Computed values

r2SCAN + spin-orbit coupling predicts that ordered Hf0.5Ti0.5Se2 in P2/m, no. 10 (remark: The undoped crystal's own electrons and holes change the coefficient by 10 μV/K or more up to 10¹⁹ per cm³ at 300 K, up to 10²⁰ at 600 K and up to 10²⁰ at 900 K, and the second set's often at heavier doping and lower temperature too. Those values hang on the overlap, and on giving electrons and holes the same relaxation time. r2SCAN can close a real gap. HSE06 gives these bands a gap of 0.27 eV) has a undoped conductivity over relaxation time (best conducting, 300 K) of 7.0 ×10¹⁸ per Ω m s, a undoped conductivity over relaxation time (best conducting, 600 K) of 14 ×10¹⁸ per Ω m s, a undoped conductivity over relaxation time (best conducting, 900 K) of 23 ×10¹⁸ per Ω m s, a undoped conductivity over relaxation time (second, 300 K) of 6.1 ×10¹⁸ per Ω m s, a undoped conductivity over relaxation time (second, 600 K) of 12 ×10¹⁸ per Ω m s and a undoped conductivity over relaxation time (second, 900 K) of 20 ×10¹⁸ per Ω m s.

HSE06 + spin-orbit coupling predicts that Sn5Rh6B2 in P-62m, no. 189 has a undoped conductivity over relaxation time (a, 300 K) of 250 ×10¹⁸ per Ω m s, a undoped conductivity over relaxation time (a, 600 K) of 250 ×10¹⁸ per Ω m s, a undoped conductivity over relaxation time (a, 900 K) of 260 ×10¹⁸ per Ω m s, a undoped conductivity over relaxation time (c, 300 K) of 300 ×10¹⁸ per Ω m s, a undoped conductivity over relaxation time (c, 600 K) of 310 ×10¹⁸ per Ω m s and a undoped conductivity over relaxation time (c, 900 K) of 310 ×10¹⁸ per Ω m s.

r2SCAN + spin-orbit coupling gives Au2BaGeTe4 in I222, no. 23 (remark: The undoped crystal's own electrons and holes change the coefficient by 10 μV/K or more up to 10¹⁹ per cm³ at 300 K, up to 10²⁰ at 600 K and up to 10²⁰ at 900 K, and the second set's often at heavier doping and lower temperature too. Those values hang on the overlap, and on giving electrons and holes the same relaxation time. r2SCAN can close a real gap. HSE06 gives these bands a gap of 0.11 eV) a undoped conductivity over relaxation time (300 K) of 3.1 ×10¹⁸ per Ω m s, a undoped conductivity over relaxation time (600 K) of 5.3 ×10¹⁸ per Ω m s and a undoped conductivity over relaxation time (900 K) of 7.6 ×10¹⁸ per Ω m s.

r2SCAN + spin-orbit coupling gives SnBa2Te2S2 in P21/m, no. 11 (remark: The undoped crystal's own electrons and holes change the coefficient by 10 μV/K or more up to 10¹⁸ per cm³ at 900 K, and the second set's often at heavier doping and lower temperature too. Those values hang on the gap, and on giving electrons and holes the same relaxation time. r2SCAN usually makes a gap too narrow. HSE06 gives these bands a gap of 1.30 eV) a undoped conductivity over relaxation time (600 K) of 0.00053 ×10¹⁸ per Ω m s and a undoped conductivity over relaxation time (900 K) of 0.020 ×10¹⁸ per Ω m s.

r2SCAN + spin-orbit coupling predicts that TlKO in C2/m, no. 12 has a undoped conductivity over relaxation time (900 K) of 0.0012 ×10¹⁸ per Ω m s.

r2SCAN + spin-orbit coupling gives WYN3 in Ama2, no. 40 a undoped conductivity over relaxation time (a, 900 K) of 0.00052 ×10¹⁸ per Ω m s, a undoped conductivity over relaxation time (b, 900 K) of 1.5e-05 ×10¹⁸ per Ω m s and a undoped conductivity over relaxation time (c, 900 K) of 0.00022 ×10¹⁸ per Ω m s.

r2SCAN + spin-orbit coupling predicts that PdK2Br4 in P4/mmm, no. 123 (remark: The undoped crystal's own electrons and holes change the coefficient by 10 μV/K or more up to 10¹⁸ per cm³ at 900 K, and the second set's often at heavier doping and lower temperature too. Those values hang on the gap, and on giving electrons and holes the same relaxation time. r2SCAN usually makes a gap too narrow. HSE06 gives these bands a gap of 2.42 eV) has a undoped conductivity over relaxation time (900 K) of 0.0051 ×10¹⁸ per Ω m s.

r2SCAN + spin-orbit coupling gives Sn4CaTe5 in Immm, no. 71 (remark: The undoped crystal's own electrons and holes change the coefficient by 10 μV/K or more up to 10¹⁸ per cm³ at 600 K and up to 10¹⁹ at 900 K, and the second set's often at heavier doping and lower temperature too. Those values hang on the gap, and on giving electrons and holes the same relaxation time. r2SCAN usually makes a gap too narrow. HSE06 gives these bands a gap of 0.40 eV) a undoped conductivity over relaxation time (a, 300 K) of 0.0059 ×10¹⁸ per Ω m s, a undoped conductivity over relaxation time (a, 600 K) of 0.26 ×10¹⁸ per Ω m s, a undoped conductivity over relaxation time (a, 900 K) of 1.4 ×10¹⁸ per Ω m s, a undoped conductivity over relaxation time (b, 300 K) of 0.0080 ×10¹⁸ per Ω m s, a undoped conductivity over relaxation time (b, 600 K) of 0.36 ×10¹⁸ per Ω m s and a undoped conductivity over relaxation time (b, 900 K) of 2.0 ×10¹⁸ per Ω m s.